With PBEsol, we obtain for In$_{3}$AsSb$_{2}$ (I$\bar{4}$m2, no. 119) a volume of the unit cell (Z = 2) of 389.5 Å³ and a volume per atom of 32.46 Å³.